| Formula | Symmetry | System | Theory | Result |
|---|---|---|---|---|
| ScPt6Al | P4/mmm | - | r²SCAN | unscreened plasma energy of free electrons 4.60 eV; least unscreened plasma energy over polarisations 4.41 eV; lowest plasmon 20.79 eV; sunlight absorbed by an opaque piece 41 %; daylight through a 10 nm film 15 %; width of hyperbolic range 0.00 eV |
| Y5ZrN6 | C2/m | - | r²SCAN | formation energy -1.98 eV per atom |
| nitrogen | C222_1 | at 1 gigapascals | r2SCAN+D3(BJ) | median energy of the optical transitions 11.67 eV |
| scheelite scandium vanadate | - | neutral vanadium-site vacancy, 24 atoms/cell | TASK | net spin moment of the cell 5 μB; largest spin moment on one atom 0.926 μB |